crystal & space group & functional & remark & total spin moment per formula unit [μB] \\
\hline
CaGe6N8 & Imm2 & DFT-r2SCAN & - & 0.00 \\
FeCo$_{2}$Pt intermetallic & Pmm2 & DFT-PBE & another spin order may be lower & 6.29 \\
SrCaFe$_{4}$Ge$_{4}$ (strontium calcium iron germanide) & Cmmm & DFT-r2SCAN & another spin order may be lower & 10.57 \\
LaSn intermetallic & Pm$\bar{3}$m & DFT-PBE & - & 0.00 \\
PtPoO$_{4}$ & C2/c & r²SCAN+rVV10 & - & 0.00 \\
ThPtP (thorium platinum phosphide) & P$\bar{6}$m2 & DFT-r2SCAN & - & 0.00 \\
HgZn2BeTe4 & P-42m & DFT-r2SCAN & - & 0.00 \\
SrCu$_{2}$O$_{4}$ (strontium copper oxide) & I4$_{1}$/a & DFT-HSE06 & - & 0.00 \\
Zr$_{12}$Si$_{8}$SeS$_{3}$ & Pmm2 & DFT-r2SCAN & - & 0.00 \\
Sr$_{3}$Th$_{2}$UN$_{6}$ (strontium thorium uranium nitride) & C2/m & DFT-r2SCAN & - & 0.00 \\
Mg$_{3}$ZnO$_{4}$ (magnesium zinc oxide) & Pmn2$_{1}$ & r²SCAN+rVV10 & - & 0.00 \\
ThCoSn intermetallic & Pnma & DFT-PBEsol & - & 0.00 \\
NaLiPbO3 & C2/c & DFT-r2SCAN & - & 0.00 \\
bixbyite-type titanium sesquioxide & - & DFT-HSE06 & the magnetic order is undecided & 0.5 \\
RhCu$_{2}$Cl$_{6}$ & P$\bar{1}$, triclinic & r²SCAN+rVV10 & - & 1.00 \\
ScMgGe (scandium magnesium germanide) & P4/nmm & DFT-r2SCAN & - & 0.79 \\
MgFe$_{3}$Co$_{3}$P$_{4}$ (magnesium iron cobalt phosphide) & P$\bar{6}$m2 & DFT-r2SCAN & the magnetic order is undecided & 2.38 \\
Os$_{2}$K$_{3}$RbO$_{6}$ & P$\bar{3}$, trigonal & DFT-r2SCAN & - & 0.00 \\
LiTbPd$_{6}$ intermetallic & Fm$\bar{3}$m & DFT-r2SCAN & 4f moments left out & 0.00 \\
SrNiP (strontium nickel phosphide) & P$\bar{6}$m2 & DFT-r2SCAN & - & 0.00 \\
MnPt$_{2}$Co$_{9}$ intermetallic & P$\bar{3}$m1 & DFT (LDA) & another spin order may be lower & 15.32 \\
Ti$_{2}$MnRh$_{5}$ intermetallic & Pbam & DFT-r2SCAN & - & 0.00 \\
rhombohedral sodium niobium oxide & R3c & DFT-r2SCAN & - & 0.00 \\
Sr2LaNbO6 & P21/c & DFT-r2SCAN & - & 0.00 \\
NaBS$_{2}$O$_{8}$ & I$\bar{4}$ & DFT-r2SCAN & - & 0.00 \\
KNdO$_{2}$ (potassium neodymium oxide) & P6$_{3}$/mmc & r²SCAN+rVV10 & 4f moments left out & 0.00 \\
MnAuBi$_{4}$ intermetallic & P2$_{1}$/c & DFT-r2SCAN & the magnetic order is undecided & 3.68 \\
Al$_{2}$WN$_{4}$ (aluminum tungsten nitride) & P4$_{1}$22 & DFT-r2SCAN & - & 0.00 \\
AcCoGeH & P4/nmm & DFT-r2SCAN & - & 0.00 \\
titanium ditelluride & P6$_{3}$mc & r²SCAN+rVV10 & - & 0.00 \\
TiTaO$_{4}$ (titanium tantalum oxide) & P$\bar{4}$m2 & DFT-HSE06 & another spin order may be lower & 1.00 \\
Ti$_{3}$GaC$_{2}$ MAX phase & - & DFT-r2SCAN & - & 0.00 \\